r2SCAN predicts that YCo2B2 (space group I4/mmm) has an energy of formation of -0.5 eV/atom. r2SCAN predicts that SrFe2TeO6 (space group Cmc21) has a density of 5.34 g/cm³, an energy above competing phases of 53 meV/atom and a cohesive energy of 4.89 eV/atom. PET-MAD-S 1.6 (machine-learned potential) predicts that B4NP2As (space group Cm) has a lowest optical phonon at the zone centre (negative if imaginary) of -97.88 cm⁻¹. SevenNet-0 (machine-learned potential) gives intermetallic MoAu5 (space group Cmmm) (remark: not the ground state) a lowest optical phonon at the zone centre (negative if imaginary) of 26.99 cm⁻¹. r2SCAN, Reuss's bound at 300 K predicts that rhodium arsenide (Rh4As3) (space group Pnma) has a Reuss bulk modulus at 300 K by r2SCAN of 174.8 GPa. r2SCAN+rVV10 predicts that La5SbTe5 (space group C2/m) has a density of 5.98 g/cm³, an energy above competing phases of 29 meV/atom, a cohesive energy of 5.11 eV/atom and a states at Fermi level of 0.37 per eV per atom. r2SCAN + spin-orbit coupling gives holes in ordered In0.75Al0.25As (space group P-43m) (remark: The undoped crystal's own electrons and holes change the coefficient by 10 μV/K or more up to 10¹⁸ per cm³ at 900 K, and the second set's often at heavier doping and lower temperature too. Those values hang on the gap, and on giving electrons and holes the same relaxation time. r2SCAN usually makes a gap too narrow. HSE06 gives these bands a gap of 0.93 eV) a highest power factor over relaxation time (300 K) of 9.0 ×10¹⁰ W/(m K² s), a highest power factor over relaxation time (600 K) of 33 ×10¹⁰ W/(m K² s) and a highest power factor over relaxation time (900 K) of 66 ×10¹⁰ W/(m K² s). r2SCAN+rVV10 gives hafnium tin selenide (HfSnSe4) (space group C2/m) (at T = 300 K) a frequency below which heat is carried (50%) of 27 cm-1 and a frequency below which heat is carried (90%) of 83 cm-1. r2SCAN with HSE06 band edges predicts that a Cl dopant on an O site (Cl_O) in columbite-type zinc metavanadate (8d site (0.08, 0.12, 0.6)) has an emission width at 300 K (hole capture at charge 0) of 0.53 eV. r2SCAN predicts that hafnium copper germanide (Hf4CuGe) (space group I422) has a nearest neighbours (Cu–Ge) of 2.65 Å and a nearest neighbours (Hf–Cu) of 2.80 Å. r2SCAN+rVV10 gives rubidium potassium iridium chloride (Rb2KIrCl6) (space group P-3m1) a hole mass (in the ab plane) of 4.7 m_e. r2SCAN gives Hf3Zr3W4N6S8Cl4F2 (space group P3) a net moment of 0.0 μB/atom. r2SCAN+rVV10 shifted to the HSE06 gap gives C20H18O8 (space group P-1) a computed onset above band gap of 0.06 eV, an onset of direct absorption at 10 per μm of 1.38 eV and an efficiency of an ideal solar cell 0.5 μm thick by direct absorption of 31.5 %. r2SCAN with HSE06 band edges predicts that crystalline AuTi in contact with Al2O3 (remark: a learned potential made the glass; doubtful) has a hole barrier of 4.407 eV. PBEsol gives In substituting for Zn (4-fold site) in Zn3Ga2Si3N8 (space group Cmm2) (1 in 6) a computed widest gap near the Fermi level of 0.340 eV and a computed gap between filled and empty levels of 0.000 eV. r2SCAN predicts that a dilute Mg solute in V3Ni (space group Pm-3n) (remark: it replaces V; with a chemical potential of -0.13 eV for the replaced atom) has a heat of solution from its element of 1.25 eV. HSE06 gives Mg2PI (space group R3m) a computed band gap of 2.2 eV. r2SCAN+rVV10 gives glassy Al0.79B0.21O1.5 (remark: a learned potential made the glass) a density of 3.00 g/cm³. r2SCAN+U predicts that barium protactinium plutonium oxide (Ba2PaPuO6) (space group P21/c) has an electrons per atom (filled shells, Ba 5p) of 5.9, a band centre from the valence band top (filled shells, Ba 5p) of -13.10 eV, an electrons per atom (filled shells, Pa 6d) of 1.6, a band centre from the valence band top (filled shells, Pa 6d) of -4.80 eV, an electrons per atom (filled shells, Pa 5f) of 1.5 and a band centre from the valence band top (filled shells, Pa 5f) of -3.65 eV. r2SCAN predicts that strontium manganese antimonide (SrMn4Sb12) (space group Im-3) has a shear modulus of 29.2 GPa, a Young's modulus of 71.5 GPa, a Poisson ratio of 0.23, a density of 6.57 g/cm³, a hydrostatic bulk modulus of 43.4 GPa and a universal anisotropy index of 0.30. r2SCAN+U predicts that BaMg4Mn6O15 (space group Im-3m) has a rms displacement along one axis at 0 K (Ba) of 0.055 Å, a rms displacement along one axis at 0 K (Mg) of 0.048 Å, a rms displacement along one axis at 0 K (Mn) of 0.036 Å and a rms displacement along one axis at 0 K (O) of 0.055 Å. r2SCAN+rVV10 gives ordered AgSn0.5Si0.5Te2 (space group Fmm2) (remark: without LO-TO splitting) a top optical phonon of 354 cm-1. GW (G0W0 from HSE06) predicts that Y6RuO12 (space group R-3) has a computed least direct gap of 1.72 eV, a distance between the two spins' valence tops of 0.29 eV, a distance between the two spins' conduction bottoms of 0.72 eV, a quasiparticle weight at valence top of 0.74 and a quasiparticle weight at conduction bottom of 0.74. HSE06@PBE predicts that GaAl5P4As2 (space group Cm) (under biaxial strain of -1% in the (001) plane) has a computed band gap of 2.2 eV. PBEsol+DMFT gives CrB-type vanadium monoboride (uniaxially strained by -2.25% along [100]) a largest lasting moment of a d shell in the paramagnet of 0.038 μB, a largest instantaneous moment of a d shell of 1.760 μB and a mass enhancement of the quasiparticles of 1.173. GFN1-xTB (tight binding) gives TaW3S2Se6 (space group Pmm2) a density of states within about 0.4 eV of the Fermi level of 0.406 states/eV per atom. HSE06 predicts that Ga2CS (space group I-42d) has a mean electron mass of 0.34 m_e. r2SCAN+rVV10 predicts that a (0 1 0) slab of tin zinc oxide (SnZnO2) (space group Pm) (15.3 Å thick layer) has a surface energy of 0.9 J/m2. Boltzmann equation in the hybrid HSE06, with Sr's mass set to 226 predicts that strontium copper oxide (Sr2Cu3O5) (space group Cmmm) (temperature: 300, mass of: Sr, mass: 226.0) (remark: without scattering by spins) has a mean lattice thermal conductivity at 300 K by the Boltzmann equation in HSE06, with one element's mass changed of 5.45 W/(m K), a lattice thermal conductivity in its best direction at 300 K by the Boltzmann equation in HSE06, with one element's mass changed of 7.49 W/(m K), a lattice thermal conductivity in its worst direction at 300 K by the Boltzmann equation in HSE06, with one element's mass changed of 3.89 W/(m K), a ratio of the best direction's lattice thermal conductivity to the worst's at 300 K by the Boltzmann equation in HSE06, with one element's mass changed of 1.93, a mean lattice thermal conductivity with one isotope of each element at 300 K by the Boltzmann equation in HSE06, with one element's mass changed of 5.48 W/(m K) and a lattice thermal conductivity along a at 300 K by the Boltzmann equation in HSE06, with one element's mass changed of 7.49 W/(m K). MS0 predicts that intermetallic Ti2Nb2Ru (space group R-3m) has an energy of formation of -0.2 eV/atom. r2SCAN+rVV10 with HSE06 band edges gives cubic TmAu(110)/cubic Gd2O3(110) (remark: this method failed a lab check: a barrier's change between two metals on one substrate; 4f levels left out) an electron barrier of 0.81 eV and a hole barrier of 4.58 eV. PET-OMat-S (machine-learned potential) predicts that intermetallic Mg4In3Sn (space group P4/mmm) has an elastic constant C44 of 6.77 GPa, a Poisson's ratio (Hill average) of 0.390, a longitudinal speed of sound in a polycrystal of 3.360 km/s, a transverse speed of sound in a polycrystal of 1.425 km/s and an elastic Debye temperature of 167.0 K.